Ba1 Ge1 Pd1 Si2 in I4mm | rSCAN | formation enthalpy -0.5 eV per atom
Ta2MnRu in Fm-3m | HSE (remark: without LO-TO splitting) | highest optical phonon frequency at Γ 271 cm^-1